| crystal | symmetry | theory | magnetic moment [μ_B/atom] |
|---|---|---|---|
| Hf4NbN5 | I4/m | r2SCAN | 0.0 |